Calculated properties

Experiment gives Cd (P63/mmc) a bulk modulus of 46.7 GPa (hcp).
Q: What does MS2, Reuss's bound, as under hydrostatic pressure give for hcp Cd (No. 194)?
A: The compression modulus is 52 GPa.

Task: estimate the DFT-r2SCAN result for Ga₃Sc₄Zn (No. 166).
Answer: compression modulus 84 GPa

Task: estimate the DFT-r2SCAN result for In₃Rb₂ (No. 139).
Answer: compression modulus 19 GPa

Q: What does r2SCAN+U give for Ga₂MnO₈Te (No. 65)?
A: The compression modulus is 202 GPa.

Q: What does PET-MAD-S 1.6 (machine-learned potential) give for Ag₄Au₂NbS₈Ta (No. 115)?
A: The compression modulus is 25 GPa.

Q: What does DFT-r2SCAN give for InPd₂Zn (No. 123)?
A: The compression modulus is 145 GPa.

Task: estimate the BLYP result for ErPdSb (No. 216).
Answer: compression modulus 79 GPa

Task: estimate the DFT-r2SCAN result for FO₄Rh₃ (No. 8).
Answer: compression modulus 115 GPa

Q: What does DFT-r2SCAN give for CuNbTe₂ (No. 11)?
A: The compression modulus is 70 GPa.

Q: What does r2SCAN+U give for Fe₂In₂O₇ (No. 227)?
A: The compression modulus is 198 GPa.

Q: What does PET-OMAD-S (machine-learned potential) give for WVGeSi3 (Cm)?
A: The compression modulus is 187 GPa.

Q: What does DFT-r2SCAN give for Al₃Ga₃Sc₂ (No. 47)?
A: The compression modulus is 90 GPa.